Calculated properties

crystal	space group	theory	remark	result
WBi2	I4/mcm, #140	DFT (r2SCAN)	-	unit cell volume 287.4 Å³; number of formula units Z 4
CrMnFeNi5	Immm, #71	DFT (PBEsol)	doubtful	unit cell volume 173.3 Å³; number of formula units Z 2
Ca3Sn2N2	P21/m	DFT (r2SCAN)	-	unit cell volume 300.4 Å³; number of formula units Z 2
Ge4S2SeTe	I-4m2, #119	MACE-MPA-0 (machine-learned potential)	-	unit cell volume 361.8 Å³; number of formula units Z 2
Ta2Mo3	R-3m, #166	MS1	-	unit cell volume (hexagonal axes, 15 atoms) 244.5 Å³
Rb2LiYI6	Fm-3m, #225	WC	-	unit cell volume (40 atoms) 1622 Å³; volume per atom 40.54 Å³
AlIn3AsSb3	Pmm2	r²SCAN+D4	-	unit cell volume (8 atoms) 251.3 Å³
NaHgAlCl4	P21/m	r²SCAN+rVV10	-	unit cell volume (14 atoms) 406.3 Å³; volume per atom 29.02 Å³
CaGa2	R-3m, #166	AM05	-	unit cell volume (hexagonal axes) 214.1 Å³; number of formula units Z 3; volume per atom 23.79 Å³
NiTiO3	R3c	PET-OMat-S (machine-learned potential)	-	unit cell volume (hexagonal axes, 30 atoms) 311.6 Å³; volume per atom 10.39 Å³
AuInI4	P-3m1, #164	DFT (LDA)	-	unit cell volume 380.4 Å³; number of atoms in the cell 12; volume per atom 31.70 Å³
Tc3Ni	P6_3/mmc, #194	DFT (r2SCAN)	-	unit cell volume (8 atoms) 105.4 Å³
anti-CdI2-type Ti2O	P-3m1, #164	DFT (r2SCAN)	-	unit cell volume 36.51 Å³; number of atoms in the cell 3
KMgAs	P4/nmm	PET-OMat-S (machine-learned potential)	-	unit cell volume (Z = 2) 165.1 Å³
ScLuTa2O8	P2, #3	DFT (PBEsol)	-	unit cell volume 143.9 Å³; number of atoms in the cell 12
La2VMoN4	P-6m2, #187	rSCAN	-	unit cell volume (Z = 1) 99.06 Å³
C10H6Te2	P-1	PET-OMAD-S+D3(BJ) (machine-learned potential)	-	unit cell volume (36 atoms) 419.5 Å³
Ba3SrGe2Se8	Pm	DFT (PBEsol)	-	unit cell volume 412.3 Å³; number of formula units Z 1
rutile-type RuO2	-	DFT (r2SCAN)	-	unit cell volume 62.34 Å³; number of atoms in the cell 6; volume per atom 10.39 Å³
TiSnS2Se2	Pm, #6	rVV10	-	unit cell volume (6 atoms) 143.3 Å³
YZn6Sb	P4/mmm, #123	hybrid DFT (HSE06)	-	unit cell volume 155.7 Å³; number of formula units Z 1; volume per atom 19.46 Å³
Ge2(SH)2S3	P-1, #2	r²SCAN+rVV10	-	unit cell volume (36 atoms) 754.2 Å³
HfZr2WCl12	R-3m, #166	PET-MAD-S 1.6 (machine-learned potential)	-	unit cell volume (hexagonal axes, 48 atoms) 1446 Å³
TbAgTe2	P-42_1m, #113	r²SCANh	-	unit cell volume 241.0 Å³; number of formula units Z 2; volume per atom 30.13 Å³